Computed values

CdV2(P2O7)2 (P-1); r²SCAN+U; Curie temperature 3.1 K; mean field temperature 5.6 K; Curie Weiss temperature 5.6 K; magnon bandwidth 3.0 meV; spin wave stiffness 3.7 meV Å²; exchange stiffness 0.02 pJ/m
Li8CoO6 (P63cm); r²SCAN+U; Curie temperature 15 K; mean field temperature 24 K; Curie Weiss temperature 24 K; magnon bandwidth 4.6 meV; spin wave stiffness 9.5 meV Å²; exchange stiffness 0.14 pJ/m